LDA predicts that P2O3 in R3m (remark: doubtful: it relaxed to a cell whose proportions differ from the given one's by over 8%) has a cell volume V (hexagonal axes) of 237.8 Å³ and a number of formula units Z of 3.